First-principles data

According to r2SCAN+rVV10, cubic Bi2 Mn1 S4 [Fd-3m, No. 227] (300 K) has a median mean free path of heat carriers of 33 nm, a median heat-carrier speed of 1.7 km/s and a median τph (heat carriers) of 20 ps. According to r2SCAN, triclinic Ca1 O5 Sn2 [P-1, No. 2] (300 K) has a median mean free path of heat carriers of 15 nm, a median heat-carrier speed of 3.0 km/s and a median τph (heat carriers) of 4.8 ps. According to r2SCAN, La2O2Te [P63/mmc] (at 600 K) has a median mean free path of heat carriers of 18 nm, a median heat-carrier speed of 2.4 km/s and a median τph (heat carriers) of 7.0 ps. According to r2SCAN, monoclinic Bi1 F7 Si1 [P21, No. 4] (300 K) has a median mean free path of heat carriers of 5.4 nm, a median heat-carrier speed of 2.1 km/s and a median τph (heat carriers) of 2.7 ps.